Au-Zn-Ga compound Au2Zn2Ga (No. 59) by DFT (r2SCAN) -> free-carrier plasma frequency 7.57 eV, Fermi velocity vF (rms) 11.7 ×10⁵ m/s, resistivity–mean free path product (ρλ) 10.2 ×10⁻¹⁶ Ω m², minimum plasma energy ħω_p 6.34 eV, maximum plasma frequency 8.40 eV, electrical resistivity times electron mean free path (ρ·λ) for transport along the best axis 8.43 ×10⁻¹⁶ Ω m²
Sr-Au-In compound Sr2Au4In5 (No. 71) by DFT (r2SCAN) -> free-carrier plasma frequency 4.72 eV, Fermi velocity vF (rms) 7.53 ×10⁵ m/s, resistivity–mean free path product (ρλ) 17.6 ×10⁻¹⁶ Ω m², minimum plasma energy ħω_p 4.53 eV, maximum plasma frequency 4.96 eV, electrical resistivity times electron mean free path (ρ·λ) for transport along the best axis 17.1 ×10⁻¹⁶ Ω m²